First-principles data

compound; space group; theory; remark; result
LiGa(BO3)(OH)·H2O; Cc; r2SCAN+rVV10; -; "unit cell volume 464.2 Å³; number of formula units Z 4; volume per atom 10.55 Å³"
Ti₂TaSiB₂; Cmcm, #63; r2SCAN meta-GGA; -; "cell volume V 289.2 Å³; number of atoms in the cell 24"
Cs₂Pt₃S₄; Fmmm, #69; RPBE; doubtful: it relaxed to a cell whose proportions differ from the given one's by over 8%; cell volume V (Z = 4) 1138 Å³
LaScZrPt₂; F222, #22; r2SCAN meta-GGA; -; "volume of the unit cell 462.9 Å³; number of atoms in the cell 20"
Sr₂BrCl₃; P-4m2, #115; DFT (PBEsol); -; "unit-cell volume 173.0 Å³; number of atoms in the cell 6; volume per atom 28.83 Å³"
HfTi₂GeO₈; Pm, #6; DFT (PBEsol); -; "volume of the unit cell (Z = 1) 206.4 Å³; volume per atom 17.20 Å³"
ScSnO; P4/nmm, #129; r2SCAN meta-GGA; -; "unit cell volume 105.1 Å³; number of atoms in the cell 6; volume per atom 17.51 Å³"
KLiS; P6₃/mmc, #194; DFT (PBEsol); -; "volume of the unit cell 132.4 Å³; number of formula units Z 2; volume per atom 22.06 Å³"
KAuCl3; I4/m; r2SCAN+rVV10; -; volume of the conventional unit cell (Z = 4) 544.2 Å³
ZrTaNb₂N₄; P3m1, #156; r2SCAN meta-GGA; -; conventional cell volume (Z = 1) 87.62 Å³
SrCaPrSbO₆; P-1, #2; r2SCAN meta-GGA; -; "cell volume V 288.6 Å³; number of atoms in the cell 20"
Zr5Ge3; P63/mcm; DFT (PBE); -; unit cell volume (Z = 2) 322.8 Å³
PbCdO₃; R-3, #148; r2SCAN meta-GGA; -; unit cell volume (hexagonal axes, Z = 6) 420.0 Å³
Cs₂O; Pnnm, #58; r2SCAN+rVV10; -; "cell volume V 187.0 Å³; number of formula units Z 2; volume per atom 31.17 Å³"
Ta₂Ru₅SiB₂; P4/mbm, #127; r2SCAN meta-GGA; -; cell volume V (Z = 2) 249.4 Å³
Ga; R-3m, #166; DFT (PBEsol); -; "unit cell volume (hexagonal axes, 36 atoms) 775.6 Å³; volume per atom 21.55 Å³"
MoMn3Pd12; P4/mmm; DFT (PBEsol); -; "unit cell volume 230.3 Å³; number of formula units Z 1"
YCuPb; P6₃mc, #186; PET-OMAD-S (machine-learned potential); -; unit cell volume (6 atoms) 130.5 Å³
Al₂Nb₂C₃; C2/m, #12; DFT (PBEsol); -; "unit cell volume (14 atoms) 161.5 Å³; volume per atom 11.54 Å³"
one-dimensional long-period superstructure PdCu₃; P4/mmm, #123; DFT (PBEsol); -; cell volume V (Z = 7) 342.4 Å³
Cs₃GaCl₆; Fm-3m, #225; PBE+D3(BJ); -; "unit cell volume 1407 Å³; number of formula units Z 4"
W₃MoSi₈; Cmmm, #65; MACE-MPA-0 (machine-learned potential); -; "volume of the unit cell 324.5 Å³; number of formula units Z 2; volume per atom 13.52 Å³"
La2AlSi2; Immm; r2SCAN+rVV10; -; unit-cell volume (10 atoms) 233.6 Å³
Pb; Fm-3m, #225; vdW-DF3-opt2; -; cell volume (4 atoms) 124.0 Å³
K₅InI₆; C2/m, #12; r2SCAN+rVV10; -; "volume of the unit cell 1026 Å³; number of formula units Z 2; volume per atom 42.77 Å³"
B2 YAu; Pm-3m; r2SCAN meta-GGA; -; "unit cell volume 46.08 Å³; number of formula units Z 1; volume per atom 23.04 Å³"
Li₂TaNbO₄; P-6m2, #187; r2SCAN meta-GGA; -; "cell volume (8 atoms) 75.92 Å³; volume per atom 9.490 Å³"
TlTaN₂; R-3m, #166; r2SCAN+rVV10; -; "unit cell volume (hexagonal axes) 172.0 Å³; number of formula units Z 3"
Sr₂Au₂PAs; P-6m2, #187; DFT (PBEsol); -; "cell volume V 139.6 Å³; number of formula units Z 1"
lucabindiite (KAs₄O₆Cl); -; SevenNet-l3i5 (machine-learned potential); -; "conventional cell volume 224.2 Å³; number of formula units Z 1; volume per atom 18.69 Å³"
La₅BiS₉; Cmc2₁, #36; r2SCAN+rVV10; -; unit cell volume (60 atoms) 1530 Å³
MgLa₄Ga; P4/mmm, #123; PET-MAD-S 1.6 (machine-learned potential); -; "cell volume 185.6 Å³; number of formula units Z 1"